Calculated properties

According to r2SCAN+U+rVV10, V2Cs3Br9 (#164) (remark: the magnetic order is undecided) has a net moment per formula unit of 0.00 μB.
At the DFT-r2SCAN level, CdPd3 (#194) shows a net moment per formula unit of 0.00 μB.
At the DFT-r2SCAN level, GaInO2 (#139) shows a net moment per formula unit of 0.00 μB.
According to DFT-r2SCAN, MoGaZn2O5 (#156) has a net moment per formula unit of 0.00 μB.
According to DFT-PBE, BaNa (#63) has a net moment per formula unit of 0.00 μB.
According to DFT-r2SCAN, TcNbPbNaO6 (#8) has a net moment per formula unit of 0.00 μB.
According to r2SCAN+U, Ti3AlO8 (#12) (remark: the magnetic order is undecided) has a net moment per formula unit of 1.00 μB.
At the DFT-r2SCAN level, Zn2Mn3Cr3VSbS8 (P31m) (remark: the magnetic order is undecided) shows a net moment per formula unit of 0.00 μB.
According to HSEsol, Cs2Zn3TeS3 (C2) has a net moment per formula unit of 0.00 μB.
At the DFT-PBE level, CsCl-type LiHg (Pm-3m) shows a net moment per formula unit of 0.00 μB.
At the r2SCAN+rVV10 level, FeAg3Cl6 (#162) shows a net moment per formula unit of 0.00 μB.
According to DFT-PBE, AlSbO3 (#148) has a net moment per formula unit of 0.00 μB.